{"formula": "C13H10AgF3N4O3S", "sg": "P-1, No. 2", "xc": "r2SCAN+rVV10", "calculated electronic band gap [eV]": 1.58}
{"formula": "Ru7Ge3Si", "sg": "P-6m2, No. 187", "xc": "OFR2", "calculated electronic band gap [eV]": 0.00}
{"formula": "Cs2Ag2Ni(SCN)6·2H2O", "sg": "P21/c, No. 14", "xc": "r2SCAN+rVV10", "calculated electronic band gap [eV]": 2.64}
{"formula": "IrAsSe", "sg": "Pca21, No. 29", "xc": "GW (G₀W₀@r2SCAN)", "calculated electronic band gap [eV]": 1.76}
{"formula": "K2SbBr5", "sg": "C2, No. 5", "xc": "HSE06", "calculated electronic band gap [eV]": 2.19}
{"formula": "Mg2AgAlS4", "sg": "I-4", "xc": "HSE06", "calculated electronic band gap [eV]": 3.48}
{"formula": "Ti2Pd2GaSb", "sg": "I-42d, No. 122", "xc": "r2SCAN", "calculated electronic band gap [eV]": 0.63}
{"formula": "MgScPtAu", "sg": "F-43m, No. 216", "xc": "M06-SX", "calculated electronic band gap [eV]": 0.00}
{"formula": "Cu2SnS3", "sg": "Cmc21, No. 36", "xc": "WC", "calculated electronic band gap [eV]": 0.00}
{"formula": "HfSn2S6", "sg": "R-3, No. 148", "case": "external pressure of 0.5 GPa", "xc": "HSE06+D3(BJ)", "calculated electronic band gap [eV]": 1.33}
{"formula": "Rh5AuGa4", "sg": "P4/mmm, No. 123", "xc": "r2SCAN", "calculated electronic band gap [eV]": 0.00}
{"formula": "Ru2Pt7", "sg": "P-31m, No. 162", "xc": "r2SCAN+rVV10", "calculated electronic band gap [eV]": 0.00}
{"formula": "AuAsSe", "sg": "Cm, No. 8", "xc": "HSE06", "calculated electronic band gap [eV]": 0.00}
{"formula": "Cu2CoBr4", "sg": "I-42m", "xc": "r2SCAN+U+rVV10", "calculated electronic band gap [eV]": 1.46}
{"formula": "Ag2Hg2P2Se3S5", "sg": "P1, No. 1", "xc": "r2SCAN", "calculated electronic band gap [eV]": 1.55}
{"formula": "Ba2Ti2O5", "sg": "Pmmm, No. 47", "xc": "r2SCAN+U", "calculated electronic band gap [eV]": 0.00}
{"formula": "spinel CdCr2S4", "xc": "rev-vdW-DF2", "calculated electronic band gap [eV]": 0.37, "measured": "optical gap 1.6 eV (spinel, 298 K)"}
{"formula": "TiFePt2", "sg": "Fmmm", "xc": "PBEsol", "calculated electronic band gap [eV]": 0.00}
{"formula": "CuMg(SO4)2", "sg": "P21/c, No. 14", "xc": "r2SCAN+U", "calculated electronic band gap [eV]": 2.31}
{"formula": "Au8In2SnPbSb4", "sg": "Cmmm, No. 65", "case": "shear strain of +1.5% between the [100] and [010] directions", "xc": "HSEsol+SOC", "calculated electronic band gap [eV]": 0.00}
{"formula": "Ruddlesden-Popper Sr3Fe2O6", "xc": "HSE06", "calculated electronic band gap [eV]": 3.25}
{"formula": "Mg2KGaS4", "sg": "I-42m, No. 121", "xc": "PBEsol", "calculated electronic band gap [eV]": 2.60}
{"formula": "ScAgCuSn", "sg": "F-43m, No. 216", "xc": "vdW-DF-cx", "calculated electronic band gap [eV]": 0.00}
{"formula": "Ti2VSe6", "sg": "C2/m, No. 12", "xc": "HSE06", "calculated electronic band gap [eV]": 0.00}
{"formula": "CsAu3Se2", "sg": "P-3m1, No. 164", "xc": "r2SCAN50", "calculated electronic band gap [eV]": 5.36}
{"formula": "CaLu0.5Al1.5O4", "sg": "Pnma, No. 62", "case": "random alloy", "xc": "HSE06", "calculated electronic band gap [eV]": 5.99}
{"formula": "Cs6BrF5", "sg": "C2/m", "xc": "HSE06", "calculated electronic band gap [eV]": 6.26}
{"formula": "PbCdI4", "sg": "C2/m, No. 12", "xc": "HSE06", "calculated electronic band gap [eV]": 2.79}
{"formula": "Fe3Cr12S20", "sg": "P-1", "xc": "HSE06", "calculated electronic band gap [eV]": 0.37}
{"formula": "Sn3Te2Se", "sg": "C2/c, No. 15", "xc": "HSE06", "calculated electronic band gap [eV]": 0.00}
{"formula": "CsBaNbS4", "sg": "P21/m", "xc": "r2SCAN+rVV10", "calculated electronic band gap [eV]": 2.61}
{"formula": "V10NiPt", "sg": "P-1, No. 2", "xc": "HSE12", "calculated electronic band gap [eV]": 0.00}